First-principles data

r²SCAN gives a random alloy of Ga0.875Mo0.125P [F-43m] a mean sizes of spin moments in atomic spheres (Mo) of 0.90 μB.
r²SCAN predicts that a random alloy of ZrIr0.75Mn0.25Ge [Pnma] has a mean sizes of spin moments in atomic spheres (Zr) of 0.06 μB and a mean sizes of spin moments in atomic spheres (Mn) of 3.36 μB.